Calculated properties

Q: What does PBEsol+DMFT give for substitutional Pt on the Ni site (PtNi) in elpasolite Rb2NaNiF6 (1/4 substitution)?
A: The largest lasting moment of a d shell in the paramagnet is 2.860 μB and the largest instantaneous moment of a d shell is 2.882 μB.

Task: estimate the PBEsol result for Sc2FeCo3 [R-3m] (remark: doubtful).
Answer: net moment 0.52 μB/atom